{"compound": "La₃MnAlS₇", "space_group": "P6₃, no. 173", "system": "at 600 K", "method": "r2SCAN", "frequency at which the normalised accumulated lattice thermal conductivity reaches 50% [cm^-1]": 37, "frequency at which the normalised accumulated lattice thermal conductivity reaches 90% [cm^-1]": 92}
{"compound": "BaTa₂O₃(AsO₄)₂", "space_group": "R-3m, no. 166", "method": "r2SCAN", "elastic constant C11 [GPa]": 196, "elastic constant C12 [GPa]": 80.6, "elastic constant C13 [GPa]": 39.3, "elastic constant C33 [GPa]": 97.4, "elastic constant C44 [GPa]": 48.8, "elastic constant C14 [GPa]": 14.6}
{"compound": "Sc₆AlN₇", "space_group": "I4/mmm, no. 139", "system": "at 6 GPa", "method": "N12", "computed electronic band gap [eV]": 0.00}
{"compound": "K2TlGaSn4", "space_group": "Cc", "method": "r2SCAN", "calculated density [g/cc]": 5.51, "decomposition energy ΔEd (compound minus competing phases) [meV/atom]": -3, "cohesive energy per atom [eV per atom]": 2.68}
{"compound": "zinc-blende gallium bismuthide", "method": "r2SCAN+rVV10", "ΔHf [eV per atom]": 0.01}
{"compound": "B₂₇.₇Si₈.₇Na₃.₂O₆₀.₅ glass", "method": "r2SCAN+rVV10", "remark": "a learned potential made the glass; this method failed its lab check; its conductivities tend to be low", "Allen-Feldman thermal conductivity at 300 K [W/(m K)]": 0.656, "heat diffusivity at 300 K [mm²/s]": 0.368}
{"compound": "CaAu₂Si", "space_group": "R-3m, no. 166", "method": "PET-MAD-S 1.6 (machine-learned potential)", "lowest optical phonon frequency at Γ (imaginary shown as negative) [cm^-1]": 91.17}
{"compound": "InSnF3", "space_group": "P21/m", "method": "r2SCAN+rVV10 shifted to the HSE06 gap", "computed absorption onset relative to the band gap [eV]": 0.34, "direct optical absorption onset E_onset at 10 μm⁻¹ [eV]": 2.64, "optical absorption coefficient for vertical transitions at a wavelength of 589 nm [per μm]": 0.00, "ideal solar conversion efficiency of a 0.5 micron thick PV cell without phonon-assisted absorption [%]": 9.9}
{"compound": "CuIrSiS₄", "space_group": "Imma, no. 74", "system": "mobile holes (h⁺)", "method": "HSE06 with spin–orbit coupling", "600 K Seebeck coefficient when doped to 1e+18 carriers per cubic centimeter [μV K⁻¹]": 766, "600 K Seebeck coefficient when doped to 1e+19 carriers per cubic centimeter [μV K⁻¹]": 568, "600 K Seebeck coefficient when doped to 1e+20 carriers per cubic centimeter [μV K⁻¹]": 371, "600 K Seebeck coefficient when doped to 1e+21 carriers per cubic centimeter [μV K⁻¹]": 182}
{"compound": "Ag₂ZnGeTe₄", "space_group": "I-4, no. 82", "system": "temperature: 600, bands: hse06, carriers: electrons, doping: 19", "method": "strained cells' levels (r2SCAN, without spin-orbit coupling)", "deformation potential constant E1 for electrons [eV]": 4.7}
{"compound": "RhAsS", "space_group": "Pca2₁, no. 29", "method": "HSE06 with spin–orbit coupling", "intrinsic Seebeck coefficient at 900 K with DOS scattering [μV K⁻¹]": 227}
{"compound": "Na2CeCdO4", "space_group": "P2/m", "method": "r2SCAN", "computed electronic band gap [eV]": 2.27}
{"compound": "MoCoAl₅", "space_group": "P4/mmm, no. 123", "method": "PBEsol", "DOS within ~0.2 eV of EF [states/eV per atom]": 0.589, "near-EF spin polarization [%]": -5.99, "Hill shear modulus [GPa]": 72.22, "E_VRH [GPa]": 184.6, "elastic stiffness c11 [GPa]": 219.7, "elastic stiffness c12 [GPa]": 88.44}
{"compound": "Zr₃GaAl₃", "space_group": "C2/m, no. 12", "method": "r2SCAN", "unscreened free-electron (Drude) plasma energy [eV]": 2.68, "minimum principal-axis bare plasma energy ħω_p,min [eV]": 2.51, "energy of the lowest plasmon mode [eV]": 15.83, "solar absorptivity of the opaque material [%]": 47, "VLT (10 nm film) [%]": 27, "width of the hyperbolic frequency range [eV]": 0.00}
{"compound": "LaRh₂GeSb", "space_group": "P4/nmm, no. 129", "method": "r2SCAN", "elastic constant C11 [GPa]": 198, "elastic constant C12 [GPa]": 82.2, "elastic constant C13 [GPa]": 108, "elastic constant C33 [GPa]": 194, "elastic constant C44 [GPa]": 57.1, "elastic constant C66 [GPa]": 25.5}
{"compound": "Ba₄TiN₄", "space_group": "P-1, no. 2", "system": "Ba vacancy defect (VBa), site 2i at 0.25 0.73 0.46", "method": "r2SCAN with HSE06 band edges", "number of unpaired electrons in the -2 charge state": 0.00}